DFT results

Formula & Case & Method & Computed bandgap energy [eV] \\
\hline
orthorhombic perovskite LaInO$_3$ & single point on the r2SCAN geometry & G0W0@r2SCAN & 4.69 \\